Computed values

| Crystal | Space group | Method | Interband contribution to ε_2 at 0.5 eV | Interband contribution to ε_2 at 0.75 eV | Interband contribution to ε_2 at 1 eV | Interband contribution to ε_2 at 1.25 eV | Interband contribution to ε_2 at 1.5 eV | Interband contribution to ε_2 at 2 eV |
|---|---|---|---|---|---|---|---|---|
| tetragonal Y2ScMgN (yttrium scandium magnesium nitride) | P4/mmm | DFT-r2SCAN | 18 | 19 | 19 | 18 | 14 | 15 |